With r2SCAN+rVV10, we obtain for Mg4Te3Se (space group P-4m2) an isochoric specific heat at 298 K of 0.333 J/(g K).

Calculations on Zn3CoO4 (space group Pmn21) with r2SCAN+U yield an isochoric specific heat at 298 K of 0.499 J/(g K).